Calculated properties

Within r²SCAN, TaMoGaC (P-6m2) is found to have a bare intraband plasma frequency ħω_p of 4.58 eV, a lowest principal unscreened plasma frequency of 2.39 eV, a position of the lowest plasmon resonance of 21.86 eV, a solar absorptivity of the opaque material of 42 %, a light transmittance τ_v of a 10 nm layer of 25 % and a width of the energy range where the principal components of Re ε differ in sign of 0.00 eV.
Y3CS2 (Immm) was studied in r²SCAN, where its Im ε_inter at ħω = 0.5 eV equals 7.1, its Im ε_inter at ħω = 0.75 eV equals 1.2, its Im ε_inter at ħω = 1 eV equals 0.27, its Im ε_inter at ħω = 1.25 eV equals 0.13, its Im ε_inter at ħω = 1.5 eV equals 0.27 and its Im ε_inter at ħω = 2 eV equals 3.3.
Within r²SCAN, Nb2Pd9Pt (P4/mmm) is found to have a bare intraband plasma frequency ħω_p of 3.50 eV, a lowest principal unscreened plasma frequency of 2.05 eV, a position of the lowest plasmon resonance of 8.64 eV, a −ε_1/ε_2 at 633 nm of 0.10, a solar absorptivity of the opaque material of 35 % and a light transmittance τ_v of a 10 nm layer of 12 %.
Sb(Sn)-v(Sn) in cassiterite (SnO2) was studied in r²SCAN (remark: the host may rearrange around Sb_Sn–v_Sn(0); Sb_Sn–v_Sn can rearrange into a lower defect), where its metastable acceptor ionization energy (1−/0) equals 1.03 eV.
Zr on Ga's site next to Zr on Ga's site in beta-Ga2O3 (C2/m) was studied in HSE06, where its binding energy (Fermi level at the host's own trapped hole's level, energy released on pairing) equals -0.26 eV, its binding energy (Fermi level in the middle of the gap, energy released on pairing) equals -0.26 eV, its binding energy (Fermi level at the conduction band minimum, energy released on pairing) equals -0.26 eV and its binding energy (neutral pair from neutral constituents, energy released on pairing) equals -0.26 eV.
Cs2NaCrH6 (P-3m1) was studied in r²SCAN, where its E above hull equals 0.0 meV per atom, its crystal binding energy relative to isolated atoms equals 2.28 eV atom⁻¹ and its theoretical density equals 2.94 g cm⁻³.
BaPtH4 (Immm, #71) was studied in r2SCAN shifted to the HSE06 gap + spin-orbit coupling, where its n(0) equals 2.16, its ε_∞ equals 4.65, its RI at 589 nm equals 2.28, its long-wavelength birefringence equals 0.108, its birefringence at a wavelength of 589 nm equals 0.207 and its Abbe coefficient equals 11.
Within HSE06, HfO (P-62m, #189) (-1% axial strain in the [11-20] direction) (remark: doubtful) is found to have a calculated lowest direct band-gap energy E_dir of 0.494 eV.
AgMnBrCl6 (C2, #5) was studied in r2SCAN+U+rVV10, where its electron m* (∥ a) equals 2.8 m0 and its electron mass parallel to the b-axis equals 12 m0.
Within r²SCAN, Sc2Mo4Cu3C3 (C2/c, #15) is found to have a Sc 3d projected DOS at the Fermi level (states/eV per Sc atom) of 0.57, a Mo 4d projected DOS at the Fermi level (states/eV per Mo atom) of 0.78, a Cu 3d projected DOS at the Fermi level (states/eV per Cu atom) of 0.17 and a C 2p projected DOS at the Fermi level (states/eV per C atom) of 0.12.
Within r2SCAN shifted to the HSE06 gap + spin-orbit coupling, LaBiS3 (P21/c, #14) is found to have a n(0) of 3.02, an ε_∞ of 9.09, a RI at 589 nm of 3.85, a long-wavelength birefringence of 0.246, a birefringence at a wavelength of 589 nm of 0.702 and a threshold energy for direct absorption of 1 per micrometer of 2.01 eV.
Within r2SCAN with HSE06 band edges, H(i) in Li2W2O7 (P-1, #2) (in the growth limit that most favours this defect) is found to have a defect formation energy at mid-gap of 0.05 eV.